Simulation summary

Compound & Space group & System & Method & Electron work function [eV] \\
\hline
Ti-Ru compound Ti₃Ru & Immm & (010) surface plane, 4.4 Å thick & HSE & 4.26 \\